Calculated properties

crystal & symmetry & observed & theory & bulk modulus [GPa] \\
\hline
barium magnesium fluoride (BaMgF$_{4}$) & Cmcm & BaMgF4 (orthorhombic, Cmc21): bulk modulus = 60.65 GPa (293 K, adiabatic, Hill average of measured single-crystal constants, ultrasonic pulse) & r2SCAN & 57 \\